Calculated properties

Compound & Symmetry & Case & Method & Result \\
\hline
H$_{2}$Si$_{2}$O & #59 & - & r2SCAN+rVV10 & total magnetic moment per atom 0.0 μB per atom \\
cubic Laves phase YRh$_{2}$ & - & (111)-oriented surface & r²SCAN & surface formation energy 1.9 J/m2 \\